{"formula": "intermetallic DyCuPb", "sg": "P6_3mc", "case": "(10-10) face, terminated by half a layer of Dy over CuPb", "xc": "DFT (r2SCAN)", "perpendicular relaxation of the outermost dysprosium atoms away from the slab's central plane [Å]": -0.51}
{"formula": "lutetium carbide Lu3C2", "sg": "P-3m1", "xc": "hybrid DFT (HSE06)", "remark": "without LO-TO splitting", "ω_max(Γ) [cm^-1]": 568}
{"formula": "Ti2VIn", "sg": "P4/mmm", "xc": "DFT (r2SCAN)", "shear elastic modulus [GPa]": 46}
{"formula": "NiFeV4O12", "sg": "C2", "xc": "r2SCAN+U", "bulk modulus B_0 [GPa]": 67}
{"formula": "intermetallic HfPtAu", "sg": "P4/mmm", "xc": "DFT (r2SCAN)", "ρλ product along the least favorable axis [×10⁻¹⁶ Ω m²]": 26.0}
{"formula": "TiW3S7Te", "sg": "P3m1", "xc": "HSE06+D3(BJ)", "formation enthalpy [eV atom⁻¹]": -0.97}
{"formula": "intermetallic La2Pd5Cu2Ag", "sg": "P4/mbm", "xc": "DFT (r2SCAN)", "real part of the dielectric function at 633 nm": 3.2, "imaginary part of the dielectric function at 633 nm": 27}
{"formula": "SrIn2Bi2", "sg": "P63/mmc", "xc": "DFT-PBEsol", "bulk modulus B_0 [GPa]": 34}
{"formula": "intermetallic PdInSn", "sg": "F-43m", "xc": "DFT (r2SCAN)", "Fermi-level density of states g(E_F) in the presence of SOC [per eV per atom]": 0.33}
{"formula": "TiV2S3Se3", "sg": "P3m1", "xc": "r2SCAN+SOC", "total magnetic moment per atom [Bohr magnetons per atom]": 0.23}
{"formula": "TiV3B4", "sg": "Pmm2", "xc": "DFT (r2SCAN)", "N(E_F) [per eV per atom]": 0.30}
{"formula": "magnesium manganese titanium oxide MgMn3TiO8", "sg": "Cm", "xc": "r2SCAN+U", "V_zz(Mg) [×10²¹ V/m²]": 0.59, "EFG asymmetry (Mg)": 0.66, "unsigned quadrupole coupling constant (QCC) of Mg [MHz]": 2.86, "highest Mg NQR frequency [MHz]": 0.801, "V_zz(Ti) [×10²¹ V/m²]": -5.12, "EFG asymmetry (Ti)": 0.74}